DFT results

[r²SCAN] tetragonal Ti₂Pt₂Pd in P4/mbm, No. 127, (100) face, film thickness 7.3 Å: work function = 4.42 eV
[r²SCAN] EuGe2-type calcium disilicide, (101̄1) face, top layer Si, then Ca: work function = 3.58 eV